First-principles data

Q: What does r2SCAN+SOC give for Ruddlesden-Popper Sr3Cr2O7 [I4/mmm]?
A: The orbital moment per Cr atom (M ∥ c) is -0.023 μ_B and the orbital moment μL of Cr with magnetisation parallel to [110] is -0.033 μ_B.

Q: What does r2SCAN+SOC give for RaCrF6 [C2/m]?
A: The Cr orbital magnetic moment (spin quantization axis along b) is -0.045 μ_B.

Task: estimate the r2SCAN+SOC result for hexagonal Ta2Co3Ru [P63/mmc].
Answer: orbital moment per Ta atom (M ∥ c) -0.002 μ_B, orbital moment per Co atom (M ∥ c) 0.096 μ_B and orbital moment μL of Co with magnetisation parallel to [120] 0.104 μ_B

Task: estimate the r2SCAN+SOC result for triclinic C12H20Ca2CuN6O22 [P-1].
Answer: Cu orbital moment for magnetization along [0.13 −0.17 1] 0.023 μ_B and Cu orbital moment for magnetization along [−0.89 1 0.11] 0.027 μ_B

Task: estimate the r2SCAN+SOC result for cubic VFe2Co [F-43m].
Answer: orbital moment per V atom (M ∥ a) -0.016 μ_B and orbital moment per Co atom (M ∥ a) 0.059 μ_B

Q: What does r2SCAN+SOC give for GaCrWO6 [P42nm]?
A: The orbital moment per Cr atom (M ∥ c) is -0.028 μ_B and the orbital moment per Cr atom (M ∥ a) is -0.031 μ_B.

Task: estimate the r2SCAN+SOC result for tetragonal ScTaCoRu [P4mm].
Answer: orbital moment per Sc atom (M ∥ c) -0.001 μ_B, orbital moment per Co atom (M ∥ c) 0.065 μ_B and orbital moment per Ru atom (M ∥ c) -0.005 μ_B

Task: estimate the r2SCAN+SOC result for orthorhombic KSrZnF6 [Imma].
Answer: Zn orbital magnetic moment (spin quantization axis along b) 0.009 μ_B and orbital moment per Zn atom (M ∥ c) 0.011 μ_B

Q: What does r2SCAN+SOC give for cubic Sc2CoNi [Fm-3m]?
A: The orbital moment per Sc atom (M ∥ a) is -0.005 μ_B, the orbital moment per Co atom (M ∥ a) is 0.044 μ_B and the orbital moment per Ni atom (M ∥ a) is 0.034 μ_B.

Task: estimate the r2SCAN+SOC result for cubic GaCr4Te8 [F-43m].
Answer: orbital moment per Cr atom (M ∥ a) 0.010 μ_B

Q: What does r2SCAN+SOC give for tetragonal Ir2VGa [I4/mmm]?
A: The orbital moment per V atom (M ∥ c) is 0.047 μ_B and the orbital moment per V atom (M ∥ a) is 0.010 μ_B.

Q: What does r2SCAN+SOC give for trigonal CrCoGaC [P-3m1]?
A: The Co orbital moment for magnetization along [0.50 1 0.10] is 0.004 μ_B.